DFT results

monoclinic Li5NbO5 (C2/c)
functional: r2SCAN
hole effective mass at 4° from the normal to the bc plane: 1.5 mₑ
hole band mass in a direction inclined at 4° to [001]: 6.3 mₑ

monoclinic Na2Pb3S4 (C2/m)
functional: r2SCAN+rVV10
hole effective mass along b: 0.58 mₑ
hole eff. mass (6° from a): 0.82 mₑ
hole eff. mass (6° from ab-plane normal): 3.1 mₑ